First-principles data

Crystal	Symmetry	Functional	Density of states within about 0.2 eV of the Fermi level [states/eV per atom]
cubic CdIn$_2$	#225	PBE+SOC	0.412